Computed values

Calculations on CaF2 (space group Fm-3m) (+3% biaxial strain in the (110) plane) with LDA yield an effective mass of electrons of 0.54 m0.

With r2SCAN+rVV10 shifted to the HSE06 gap, we obtain for cubic MgCr2Te4 (space group Fd-3m) a long-wavelength refractive index of 3.22, an ε_∞ of 10.4, a refractive index at 589 nm of 4.03, a photon energy at which the direct absorption coefficient reaches 1 μm⁻¹ of 1.41 eV, a calculated onset energy in excess of the band gap E_g of 0.79 eV and a photon energy at which the direct absorption coefficient reaches 10 μm⁻¹ of 1.68 eV.

Calculations on orthorhombic MgAgAu (space group Cmcm) with r2SCAN yield an elastic tensor component C11 of 115 GPa, an elastic tensor component C12 of 89.2 GPa, an elastic tensor component C13 of 95.6 GPa, an elastic tensor component C22 of 129 GPa, an elastic tensor component C23 of 70.2 GPa and an elastic tensor component C33 of 128 GPa.

With derived from HSE06, and from the study of self-trapping (r2SCAN, with the carrier's self-interaction removed), with any spin-orbit correction, we obtain for orthorhombic ZnInAlO4 (space group Cmcm) a calculated band gap (including any spin-orbit correction) minus the self-trapped hole level depth of 1.58 eV.

With r2SCAN, we obtain for hexagonal Mo3NH2 (space group P-6m2) a bulk elastic modulus of 313 GPa.

Calculations on valence-band holes in tetragonal HfTi2Pd4Sb4 (space group I-42m) with r2SCAN + SOC (remark: The undoped crystal's own electrons and holes change the coefficient by 10 μV/K or more up to 10¹⁸ per cm³ at 600 K and up to 10¹⁹ at 900 K, and the second set's often at heavier doping and lower temperature too. Those values hang on the gap, and on giving electrons and holes the same relaxation time) yield a 300 K Seebeck coefficient when doped to 1e+18 carriers per cubic centimeter of 604 uV/K, a 300 K Seebeck coefficient when doped to 1e+19 carriers per cubic centimeter of 408 uV/K, a 300 K Seebeck coefficient when doped to 1e+20 carriers per cubic centimeter of 230 uV/K and a 300 K Seebeck coefficient when doped to 1e+21 carriers per cubic centimeter of 98 uV/K.

Calculations on amorphous 36.1Al2O3–63.9BaO (mol%) with r2SCAN+rVV10 (remark: a learned potential made the glass; this method failed its lab check; its conductivities tend to be low) yield a thermal conductivity (Allen-Feldman, 100 K) of 0.331 W/mK, a thermal conductivity (Allen-Feldman, 150 K) of 0.438 W/mK, a thermal conductivity (Allen-Feldman, 200 K) of 0.511 W/mK, a thermal conductivity (Allen-Feldman, 250 K) of 0.561 W/mK, a thermal conductivity (Allen-Feldman, 400 K) of 0.641 W/mK and a thermal conductivity (Allen-Feldman, 500 K) of 0.666 W/mK.

With PBEsol, we obtain for Sc4As3S (space group Cmmm) a frequency of the lowest Γ-point optical mode (negative values denote imaginary frequencies) of 113.0 cm^-1.

Calculations on hexagonal Ce5CuSn3 (space group P6_3/mcm) with r2SCAN yield a crystal binding energy relative to isolated atoms of 4.35 eV/atom, a mass density of 7.09 g/cm^3 and a formation energy per atom including spin-orbit coupling of -0.615 eV/atom.

Calculations on monoclinic V2Co3Pd (space group C2) (same cell size and shape as V2Co3Ni) with SOGGA11 yield a magnetic moment per atom of 0.2 Bohr magnetons per atom.

With r2SCAN, we obtain for orthorhombic ordered Hf0.5Zr0.5Ir (space group Cmcm) an electric field gradient V_zz at Zr of 3.31 ×10²¹ V/m² and an asymmetry parameter η of the Zr EFG tensor of 0.37.

With r2SCAN, we obtain for Pd8SbSe2 (space group C2/m) a mean net atomic charge of Pd from Bader analysis of -0.05 e, a mean net atomic charge of Sb from Bader analysis of 0.71 e and a mean net atomic charge of Se from Bader analysis of -0.16 e.

With r2SCAN, we obtain for triclinic copper(II) tungstate (space group P-1) an elastic tensor component C11 of 116 GPa, an elastic tensor component C12 of 61.7 GPa, an elastic tensor component C13 of 31.7 GPa, an elastic tensor component C22 of 226 GPa, an elastic tensor component C23 of 83.1 GPa and an elastic tensor component C33 of 182 GPa.

With r2SCAN, we obtain for monoclinic Sr6AsP2At3 (space group C2/m) (under uniaxial strain of -1% in the [100] direction) a cell volume per atom of 36 A^3/atom.

Calculations on monoclinic B6N6H10 (space group C2/c) with r2SCAN+rVV10 yield a number of electrons in occupied 2p states per B atom of 1.6, a boron 2p band centre (filled states only, valence band top at zero) of -3.29 eV, a number of electrons in occupied 2p states per N atom of 4.2, a nitrogen 2p band centre (filled states only, valence band top at zero) of -4.08 eV, a number of electrons in occupied 1s states per H atom of 0.7 and a hydrogen 1s band centre (filled states only, valence band top at zero) of -4.08 eV.

Calculations on MgV2O5 (space group Cmcm) with HSE06 yield a phonon mean free path at 50% cumulative lattice thermal conductivity at 300 K (BTE, HSE06) of 29.1 nm and a 4-phonon scattering normalised by total scattering for heat-transporting modes at 300 K (phonon Boltzmann equation, HSE06 hybrid DFT) of 19.7 %.